Ba2FeO3F (P4/nmm), at 300 K by r²SCAN+U -> lattice thermal conductivity within one 100 nm grain (a) 3.9 W/(m K), lattice thermal conductivity within one 100 nm grain (b) 3.9 W/(m K), lattice thermal conductivity within one 100 nm grain (c) 1.3 W/(m K)
K2PdS2 (Immm), at 600 K by r²SCAN -> lattice thermal conductivity within one 100 nm grain (a) 2.8 W/(m K), lattice thermal conductivity within one 100 nm grain (b) 0.79 W/(m K), lattice thermal conductivity within one 100 nm grain (c) 0.77 W/(m K)